* PdSe2, (11-20) film, about 8 Å thick, with Sn for the outermost Pd: PBEsol N(E) within ~0.2 eV of EF 0.209 states/eV per atom
* wolframite-type InO4V (P2/c): r²SCAN with HSE06 band edges p-type Fermi-level pinning energy relative to the valence band maximum 1.70 eV, depth of the n-type pinning level below EC -0.15 eV
* B3HN2O (Cm): r²SCAN+rVV10 volume per atom 10 Å³ per atom
* YAgO2 (I41/amd): HSE06 calculated energy gap 1.4 eV
* FeGaO4 (I41md), ε_biax = +1.6% in the (001) plane: PBEsol N(E) within ~0.4 eV of EF 0.340 states/eV per atom, maximum spin magnetic moment on a single atom 2.018 μ_B, strain energy Es 5.131 meV per atom, ⟨σ∥⟩ (tension positive) 5.256 GPa
* vertical ZrNCl/PbI2 heterostructure of monolayers: r²SCAN+rVV10 with HSE06 band edges (remark: this method failed a lab check: barrier for holes) valence band step from the top layer to the bottom layer 0.630 eV
* Ag2La6Zn (P-3m1), (10-10) slab, 14.1-Å-thick slab: r²SCAN E_surf 0.8 J m⁻²
* CsHTe (Amm2): r²SCAN+rVV10 G 6.2 GPa, E 16.1 GPa, Poisson's ratio σ 0.30, theoretical density 4.16 g cm⁻³, bulk modulus under hydrostatic loading 13.2 GPa, universal anisotropic index 1.1
* InNi2 (P-3m1): rSCAN (remark: doubtful: it includes the strain energy of another functional's geometry) formation enthalpy -0.1 eV/atom
* F6TiTl2 (P-3m1), free carriers (electrons): HSE06+SOC (remark: The electrons are so heavy that they may hop rather than move in bands, which the calculation assumes) largest ratio of power factor to scattering time at 300 K 12 ×10¹⁰ W/(m K² s), largest ratio of power factor to scattering time at 600 K 9.1 ×10¹⁰ W/(m K² s), largest ratio of power factor to scattering time at 900 K 6.6 ×10¹⁰ W/(m K² s)
* Bi2MgO5 (Pbca), point defect H_i: HSE06 (remark: further charges may be stable) (+1/-1) level relative to the valence band maximum 1.47 eV, (+1/-1) level's depth below the conduction band minimum 0.20 eV
* Fm-3m KCl(100)/I-42m Zr3GeO8(001) heterostructure: r²SCAN+rVV10 with HSE06 band edges valence band step from the substrate to the film 0.23 eV, conduction band step from the substrate to the film 1.11 eV
* IRb, Schottky reaction creating one anion and one cation vacancy, rock-salt: r²SCAN energy of formation as dissociated, fully charged defects 2.01 eV
* Sc3ON2 (Immm): r²SCAN minimum Sc–N interatomic distance 2.20 Å, minimum Sc–O interatomic distance 2.24 Å
* P213 ZrOS(100) on Fm-3m MgS(100): r²SCAN+rVV10 with HSE06 band edges valence band step from the substrate to the film 0.0357 eV, conduction band step from the substrate to the film -0.317 eV
* AgK2S4V (Fddd): HSE06 calculated energy gap 2.3 eV
* Hf3O12SnZn4 (P-1): PBEsol (remark: doubtful: the cell and its end members may not have kept one structure) ΔE_mix vs. Pnma ZnHfO3 and Pnma ZnSnO3 -0.096 meV per atom
* Cu2Ga2SSe2Te (P1): r²SCAN calculated energy gap 0.7 eV
* Li2MnO12P4 (Pnma): r²SCAN+U me* (DOS) 0.57 m_e, effective density of states at the conduction band edge at 300 K 1.1e+19 cm⁻³, energy separation to the next conduction band of the same spin 0.72 eV, hole mass 45 m_e, m*_DOS,h 15 m_e, NV (300 K) 1.4e+21 cm⁻³
* Y2SiO5(001) with a Pt(111) overlayer: r²SCAN+rVV10 with HSE06 band edges n-SBH 4.09 eV
* La3Sc (I4/mmm): r²SCAN ρλ along the worst axis 17.1 ×10⁻¹⁶ Ω m²
* MnNi3Pd (I4mm): HSE06 magnetization M 1.3 μB per atom
* Li2HgSiSe4 (I-42m), face: (0 0 1): a learned potential, on slabs that it relaxed and DFT didn't ⟨γ⟩_Wulff (MLIP-relaxed slabs, not DFT-relaxed) 0.50 J m⁻², surface area share of the dominant form in the equilibrium morphology (slabs relaxed by ML potential, not DFT) 58 %, equilibrium morphology flatness from MLFF-optimised slabs without DFT re-optimisation 1, Wulff shape elongation (MLIP-relaxed slabs, no DFT relaxation) 1, ECS sphericity from MLFF-relaxed slabs without DFT relaxation 0.94, Wulff area fraction of {001} from slabs relaxed with a machine-learned potential and not with DFT 14.5 %
* Na2PtH8 (C2/m): r²SCAN volume per atom 10 Å³ per atom
* MgV5O10 (P1): r²SCAN+U and HSE06 (remark: signs depend on the cell's orientation) piezoelectric constant d11 -1.3 pC/N, piezoelectric constant d12 2.0 pC/N, piezoelectric constant d13 0.3 pC/N, piezoelectric constant d14 -0.8 pC/N, piezoelectric constant d15 -5.1 pC/N, piezoelectric constant d16 -1.6 pC/N
* Ga3Mg3Rh (C2/m): r²SCAN interband contribution to ε2 at 3 eV 14, interband contribution to ε2 at 5 eV 4.8
* TaMnRu2 (P4/mmm): r²SCAN ρλ along the worst axis 16.4 ×10⁻¹⁶ Ω m², current spin polarisation P 4 %
* zircon-type O4SiZr, (Al_Si–N_O) defect complex: HSE06 metastable (+1/0) level relative to the valence band maximum 1.85 eV, metastable donor ionization energy (+1/0) 4.60 eV, metastable acceptor ionization energy (0/-1) 2.04 eV, metastable (0/-1) level's depth below the conduction band minimum 4.41 eV
* HfZrO4 (Pc), Sc on Hf's site next to W on Hf's site, an ordered alloy: HSE06 association energy for Sc_Hf^0 + W_Hf^+2 -> (Sc_Hf–W_Hf)^+2 (> 0 is attractive) 0.16 eV, association energy for Sc_Hf^-1 + W_Hf^+2 -> (Sc_Hf–W_Hf)^+1 (> 0 is attractive) 0.42 eV, association energy for Sc_Hf^-1 + W_Hf^+1 -> (Sc_Hf–W_Hf)^0 (> 0 is attractive) 0.23 eV, association energy for Sc_Hf^-1 + W_Hf^0 -> (Sc_Hf–W_Hf)^-1 (> 0 is attractive) 0.03 eV, association energy for Sc_Hf^-1 + W_Hf^-1 -> (Sc_Hf–W_Hf)^-2 (> 0 is attractive) -0.07 eV
* K3V5O14 (P31m): r²SCAN G 20.9 GPa, E 54.1 GPa, Poisson's ratio σ 0.29, theoretical density 3.02 g cm⁻³, bulk modulus under hydrostatic loading 26.8 GPa, universal anisotropic index 3.1
* CrF4Li (P21/c): r²SCAN+U shifted to the HSE06 gap index of refraction at 589 nm for light polarized 14° from the c-axis 1.53, refractive index along the b axis at 589 nm 1.53, principal refractive index at 589 nm (38° from a) 1.57
* Zn5S2SeTe2 (Cm): r²SCAN ⟨ε∞⟩ 6.711, directionally averaged long-wavelength refractive index 2.591